HSE06 hybrid DFT predicts that SiO₂ (silica) (Cc) has a shortest distance from Si to its first shell of neighbours of 1.602 Å and a longest distance from Si to its first shell of neighbours of 1.610 Å.